Cu6AgAu5 (C2/m) was studied in r²SCAN, where its magnetic moment per formula unit equals 0.00 μB.
Pt₁₅CuSi₈ (#119) was studied in r²SCAN, where its magnetic moment per formula unit equals 0.00 μB.
Ba16CuAl6NbSb8S40 (Cm) was studied in HSEsol, where its magnetic moment per formula unit equals 0.00 μB.
Within r²SCAN, Rb₄OsO₄ (#12) is found to have a magnetic moment per formula unit of 0.00 μB.